Simulation summary

WC predicts that cubic GaP has a unit cell volume (Z = 4) of 164.7 Å³.